Computed values

r2SCAN meta-GGA predicts that Mg4Pd3Pt2 (space group P-3m1) has a unscreened plasma energy of free electrons of 5.43 eV, a least unscreened plasma energy over polarisations of 5.37 eV, a lowest plasmon of 13.60 eV, a plasmonic quality −ε1/ε2 at 633 nm of 0.68, a sunlight absorbed by an opaque piece of 31 % and a daylight through a 10 nm film of 32 %.

r2SCAN meta-GGA predicts that Pd8AgGa2 (space group C2/m) has a unscreened plasma energy of free electrons of 4.67 eV, a least unscreened plasma energy over polarisations of 4.10 eV, a plasmonic quality −ε1/ε2 at 633 nm of 0.49, a sunlight absorbed by an opaque piece of 35 %, a daylight through a 10 nm film of 27 % and a width of hyperbolic range of 0.00 eV.

r2SCAN meta-GGA gives CrRh8 (space group I4/mmm) a unscreened plasma energy of free electrons of 7.12 eV, a least unscreened plasma energy over polarisations of 7.02 eV, a lowest plasmon of 9.31 eV, a plasmonic quality −ε1/ε2 at 633 nm of 0.90, a sunlight absorbed by an opaque piece of 20 % and a daylight through a 10 nm film of 11 %.

r2SCAN meta-GGA predicts that Mg5Ag4 (space group P6_3/mcm) has a unscreened plasma energy of free electrons of 5.42 eV, a least unscreened plasma energy over polarisations of 5.34 eV, a lowest plasmon of 8.72 eV, a plasmonic quality −ε1/ε2 at 633 nm of 1.7, a sunlight absorbed by an opaque piece of 18 % and a daylight through a 10 nm film of 24 %.

r2SCAN meta-GGA gives La2NiGe3 (space group Pmm2) a unscreened plasma energy of free electrons of 2.30 eV, a least unscreened plasma energy over polarisations of 2.22 eV, a lowest plasmon of 13.71 eV, a sunlight absorbed by an opaque piece of 48 %, a daylight through a 10 nm film of 28 % and a width of hyperbolic range of 0.00 eV.

r2SCAN meta-GGA predicts that YPdAl3 (space group Pnma) has a unscreened plasma energy of free electrons of 3.82 eV, a least unscreened plasma energy over polarisations of 2.35 eV, a lowest plasmon of 15.03 eV, a plasmonic quality −ε1/ε2 at 633 nm of 0.03, a sunlight absorbed by an opaque piece of 42 % and a daylight through a 10 nm film of 25 %.

r2SCAN meta-GGA predicts that Sr2MgPt3Zn4 (space group P-4m2) has a unscreened plasma energy of free electrons of 4.17 eV, a least unscreened plasma energy over polarisations of 3.79 eV, a lowest plasmon of 11.59 eV, a plasmonic quality −ε1/ε2 at 633 nm of 0.59, a sunlight absorbed by an opaque piece of 34 % and a daylight through a 10 nm film of 33 %.

r2SCAN meta-GGA predicts that Zn16Al13 (space group I-43m) has a unscreened plasma energy of free electrons of 5.74 eV, a lowest plasmon of 14.15 eV, a plasmonic quality −ε1/ε2 at 633 nm of 1.8, a sunlight absorbed by an opaque piece of 12 %, a daylight through a 10 nm film of 8 % and a mean interband ε2 from 800 to 2500 nm of 133.